Computed values

At the HSE level, Cs4AuH3 (Pmm2) shows a calculated band gap of 2.48 eV.
According to r²SCAN, TaNi6Cu5 (P2/m) has a calculated band gap of 0.00 eV.
According to HSE, YbSiO3 (Pm-3m) has a calculated band gap of 1.55 eV.
According to HSE, LuAlTa2O8 (Cmmm) has a calculated band gap of 4.13 eV.
According to HSE, LiAgUTe3 (Cmcm) has a calculated band gap of 1.17 eV.
According to HSE, CaCo2O4 (Cmcm) has a calculated band gap of 2.71 eV.
According to GGA-PBEsol, La3Ag2NiGa2Sn (Cm) has a calculated band gap of 0.00 eV.
At the HISS level, the (1 1 0) face of Pt2Ni8Ga (C2/m) (10.4 Å film) shows a calculated band gap of 0.00 eV.
According to TPSSh, Sc2InAlN4 (P4mm) (+2.25% biaxial strain in the (001) plane) has a calculated band gap of 1.02 eV.
According to HSE, Y2CuZn4Ga3 (P-4m2) (-2% biaxial strain in the (100) plane) has a calculated band gap of 0.00 eV.
At the r²SCAN level, TaNb2Mo2Rh (I4mm) (at 12 GPa) shows a calculated band gap of 0.00 eV.
At the HSE level, Sr5Bi2OS (P4/mmm) shows a calculated band gap of 1.47 eV.
At the HISS level, Ti2TaV3C4 (P-3m1) (at 12 GPa) (remark: doubtful: the cell isn't fully relaxed) shows a calculated band gap of 0.00 eV.
According to HSE, Ni2CuIn2 (P-3m1) has a calculated band gap of 0.00 eV.
According to mBEEF, HfZrPt12In2 (I4/mmm) (+1.5% biaxial strain in the (110) plane) has a calculated band gap of 0.00 eV.
At the DFT-LDA level, Al3Co2 (P-3m1) shows a calculated band gap of 0.00 eV.
According to HSE, Na3Tl3RuO8 (C2/m) has a calculated band gap of 0.90 eV.
At the HSE level, nickel orthosilicate spinel shows a calculated band gap of 4.94 eV.
According to GW (G0W0@r2SCAN), Sn3HfSSe7 (Cm) (+1% uniaxial strain along [010]) has a calculated band gap of 0.61 eV.
According to HSE, a configurationally random alloy of Gd0.125Y0.875AlO3 (Pnma) has a calculated band gap of 7.27 eV.
At the DFT-LDA level, Pb4SeTe3 (Cmmm) shows a calculated band gap of 0.29 eV.
At the HSE level, PbNb6S16 (Amm2) (at 4 GPa) shows a calculated band gap of 0.00 eV.
According to RPBE, tellurium tetrachloride (C2/c) (remark: it relaxed far from the starting structure) has a calculated band gap of 3.20 eV.
According to HSE, LaMnInS3 (P21/m) has a calculated band gap of 2.38 eV.